Crystal; Space group; Method; ΔEf [eV per atom]
IrPd2Sb3 (iridium palladium antimonide); Pnma; r2SCAN; -0.38
CuC2S2O6F6; P-1; r2SCAN+rVV10; -1.47
V-Os-Co compound V4Os3Co; P4/mmm; PBEsol; -0.20
Hf-Mo-Pb compound Hf2MoPb; P4/mmm; RPA@r2SCAN; -0.11
U-Tc compound U2Tc; Cmmm; r2SCAN; 0.03
YBi12O20; I23; r2SCAN; -1.41
YLa; P-6m2; LDA; 0.05
Rb2AuAs (rubidium gold arsenide); Cmcm; LDA; -0.52